Simulation summary

Calculations on Y2TeS2 [P-3m1, No. 164] with r2SCAN+rVV10 shifted to the HSE06 gap yield a computed onset energy in excess of the band gap Eg of 0.57 eV, an optical absorption edge at 10 μm⁻¹ (direct transitions only) of 3.36 eV, an α_direct at λ = 589 nm of 0.00 per μm and a limiting efficiency of a 0.5-micrometre-thick solar cell based on the direct absorption spectrum of 3.9 %.

Calculations on C15H12ClN3O [P-1, No. 2] with r2SCAN+rVV10 yield a single-crystal elastic constant C11 of 17.1 GPa, a single-crystal elastic constant C12 of 5.7 GPa, a single-crystal elastic constant C13 of 7.7 GPa, a single-crystal elastic constant C22 of 47.0 GPa, a single-crystal elastic constant C23 of 7.3 GPa and a single-crystal elastic constant C33 of 28.7 GPa.